{"formula": "trigonal YScPt₂Ga₂", "sg": "P-3m1", "xc": "PBEsol with spin–orbit coupling", "SC gap [meV]": 0.20, "superconducting gap spread [%]": 30, "London length λL [nm]": 53, "ξ [nm]": 380, "electronic specific heat coefficient γ including electron-phonon enhancement [mJ/(K² mol of formula units)]": 10, "density of states at the Fermi level for both spins [per eV per atom]": 0.46}
{"formula": "Zr2AlC", "sg": "R-3m", "xc": "r2SCAN meta-GGA", "SC gap [meV]": 0.020, "London length λL [nm]": 58, "ξ [nm]": 4600, "electronic specific heat coefficient γ including electron-phonon enhancement [mJ/(K² mol of formula units)]": 3.7, "density of states at the Fermi level for both spins [per eV per atom]": 0.29, "free-carrier plasma frequency [eV]": 4.0}
{"formula": "tetragonal Hf₂Al", "sg": "I4/mcm", "xc": "PBEsol with spin–orbit coupling", "SC gap [meV]": 0.20, "superconducting gap spread [%]": 65, "London length λL [nm]": 70, "ξ [nm]": 220, "electronic specific heat coefficient γ including electron-phonon enhancement [mJ/(K² mol of formula units)]": 10, "density of states at the Fermi level for both spins [per eV per atom]": 0.91}
{"formula": "tetragonal Sc₄SbTe₃", "sg": "I4/mmm", "xc": "PBEsol with spin–orbit coupling", "SC gap [meV]": 0.13, "superconducting gap spread [%]": 72, "London length λL [nm]": 57, "ξ [nm]": 550, "electronic specific heat coefficient γ including electron-phonon enhancement [mJ/(K² mol of formula units)]": 17, "density of states at the Fermi level for both spins [per eV per atom]": 0.61}
{"formula": "orthorhombic CaLaSn₂", "sg": "Amm2", "xc": "PBEsol with spin–orbit coupling", "SC gap [meV]": 0.018, "London length λL [nm]": 94, "ξ [nm]": 2600, "electronic specific heat coefficient γ including electron-phonon enhancement [mJ/(K² mol of formula units)]": 9.6, "density of states at the Fermi level for both spins [per eV per atom]": 0.74, "free-carrier plasma frequency [eV]": 2.5}
{"formula": "orthorhombic ZrMoSi", "sg": "Pnma", "xc": "r2SCAN meta-GGA", "SC gap [meV]": 0.026, "London length λL [nm]": 77, "ξ [nm]": 2100, "electronic specific heat coefficient γ including electron-phonon enhancement [mJ/(K² mol of formula units)]": 4.3, "density of states at the Fermi level for both spins [per eV per atom]": 0.44, "free-carrier plasma frequency [eV]": 3.0}
{"formula": "orthorhombic AgSe₂", "sg": "Pnnm", "xc": "r2SCAN meta-GGA", "SC gap [meV]": 0.16, "superconducting gap spread [%]": 66, "London length λL [nm]": 54, "ξ [nm]": 540, "electronic specific heat coefficient γ including electron-phonon enhancement [mJ/(K² mol of formula units)]": 4.9, "density of states at the Fermi level for both spins [per eV per atom]": 0.45}
{"formula": "monoclinic Ba₂Ni₅Ge₄", "sg": "C2/m", "xc": "r2SCAN meta-GGA", "SC gap [meV]": 0.24, "superconducting gap spread [%]": 76, "London length λL [nm]": 84, "ξ [nm]": 180, "electronic specific heat coefficient γ including electron-phonon enhancement [mJ/(K² mol of formula units)]": 24, "density of states at the Fermi level for both spins [per eV per atom]": 0.57}